Calculated properties

Ti2NiAg in P4mm was studied in DFT-HSE06, where its lowest optical phonon frequency at Γ (imaginary shown as negative) equals 136.2 cm⁻¹.
VO$_2$At in Cmcm (keeping the TaO$_2$At lattice) was studied in r²SCAN+D3(BJ), where its lowest optical phonon frequency at Γ (imaginary shown as negative) equals -615.6 cm⁻¹.